DFT results

Crystal; Symmetry; Case; Method; Remark; Result
tetragonal HfZrPd; I4mm, no. 107; -; DFT-r2SCAN; -; "real part of the dielectric function at 633 nm -3.1; dielectric loss factor ε″ at 633 nm wavelength 33"
triclinic PdTe2Br6; P-1, no. 2; P = 2 GPa; rVV10; -; "maximum first-shell bond length around tellurium 2.607 angstrom; change in cell volume -9.600 %"
K2Pu3O6; C2/m; -; r2SCAN+U; -; "hull distance 52 meV/atom; ρ_calc 7.24 g/cm³"
high-temperature BaGeO3; -; -; DFT (LDA); doubtful: it includes the strain energy of another functional's geometry; formation enthalpy -2.57 eV atom⁻¹
triclinic C10H8N2O2S2Sn; P-1, no. 2; -; r2SCAN+rVV10; -; "hull distance 358 meV/atom; cohesive energy of the solid 4.88 eV atom⁻¹; ρ_calc 2.08 g/cm³; ΔH_f (incl. SOC) -0.056 eV atom⁻¹"
cubic Ca2Ru2O7; Fd-3m, no. 227; -; DFT-HSE06; -; calculated minimum direct band gap 0.85 eV
hexagonal Hf2Cr3Ir; P63/mmc, no. 194; recoil-free γ-ray resonance absorption by iridium-193; DFT-r2SCAN; -; isomer shift (IS) at the Ir site relative to Ir metal 1.78 mm/s
monoclinic NaBN2H6; P21/c, no. 14; -; DFT-r2SCAN; -; elastic constant C46 -5.8 GPa